First-principles data

Mg2CdZnSe4 (P3m1) by DFT-r2SCAN -> hole effective mass (harmonic mean over directions) 0.483 m₀
Ag3GeF7 (R3m) by DFT-PBEsol (remark: doubtful) -> hole effective mass (harmonic mean over directions) 4.050 m₀
C16H8F6O6S2 (P-1) by r2SCAN+rVV10 (remark: doubtful) -> hole effective mass (harmonic mean over directions) 3.572 m₀
silica (Cc), sheared by +3% between the [010] and [001] axes by DFT-r2SCAN (remark: doubtful) -> hole effective mass (harmonic mean over directions) 2.476 m₀